DFT results

* CuAu-ordered AlGaAs₂, wavelength: 248: HSE06 with independent particles, at long wavelengths long-wave refractive index by independent particles on HSE06's bands 2.97, long-wave birefringence by independent particles on HSE06's bands 0.002